DFT results

CsCl-type FeCo / DFT (PBE) / total spin moment per formula unit: 4.51 μB
Cs$_{2}$MgTe$_{2}$ in Ibam / r2SCAN+rVV10 / net moment: 0.00 μB/formula unit
Si(NH$_{3}$)H$_{2}$I$_{2}$ in Pmn2$_{1}$ / PBE+D3 / net moment per formula unit: 0.00 μB
Ra$_{2}$LaHg$_{2}$Zn in P4/mmm / DFT (r2SCAN) / M$_{tot}$: 0.00 μB per formula unit
Gd$_{3}$ScN in Pm$\bar{3}$m / PBEsol+SOC (remark: another spin order may be lower) / total spin moment per formula unit: 22.10 μB
Hg$_{3}$Ge$_{3}$Si$_{5}$O$_{17}$ in C2 / DFT (r2SCAN) / magnetic moment: 0.00 μB/formula unit
Y2AsSe in P4/mmm / DFT (r2SCAN) / magnetic moment: 0.00 μB/formula unit
Sr$_{8}$Sb$_{5}$Cl in I$\bar{4}$ / r2SCAN+rVV10 / magnetic moment: 0.00 μB per formula unit
CeCoB$_{4}$ in Cmmm / DFT (r2SCAN) / total spin moment: 0.00 μB/formula unit
Er$_{5}$Rh$_{2}$O$_{12}$ in C2/m / DFT (r2SCAN) (remark: 4f moments left out; the magnetic order is undecided) / total spin moment: 3.00 μB/formula unit
CaRu$_{2}$Se$_{5}$ in P2$_{1}$ / DFT (r2SCAN) / total spin moment: 0.00 μB/formula unit
NaHf$_{2}$PS$_{2}$ in P$\bar{3}$m1 / DFT (r2SCAN) / M$_{tot}$: 0.00 μB per formula unit
WNiIr$_{2}$ in Pmma / DFT (r2SCAN) / net magnetisation per formula unit: 0.00 μ_B
Co$_{7}$Ni in Im$\bar{3}$m / DFT (r2SCAN) / total magnetic moment per formula unit: 14.23 μB
BaMnO3 in P63cm / DFT (r2SCAN) / net magnetic moment: 0.00 μB/formula unit
HgCoC$_{4}$N$_{4}$Se$_{4}$ in I$\bar{4}$ / DFT (LDA) / magnetic moment: 3.00 μB per formula unit
PtSe$_{4}$ in P2$_{1}$/c / rev-vdW-DF2 / total spin moment per formula unit: 0.00 μB
Hg$_{5}$Br$_{2}$ in C2/m / r2SCAN+rVV10 / magnetic moment: 0.00 μB per formula unit
selenium monosulfide in P3$_{2}$21 / HSE06+D3 / magnetic moment per formula unit: 0.00 μB
TiGeSe$_{3}$ in P$\bar{1}$ / r2SCAN+rVV10 / net moment per formula unit: 0.00 μB
SrAg$_{5}$In in I$\bar{4}$m2 / DFT (r2SCAN) / net magnetisation per formula unit: 0.00 μ_B
Hf$_{2}$Ni$_{9}$Ge in R3m / DFT (r2SCAN) / magnetic moment: 0.00 μB/formula unit
K4Cr4Te7Se in R3m / hybrid DFT (HSE06) / total spin moment: 12.0 μB/formula unit
Zr$_{3}$Fe$_{3}$SiP$_{2}$ in P$\bar{6}$2m / DFT (r2SCAN) / total magnetic moment per formula unit: 0.00 μB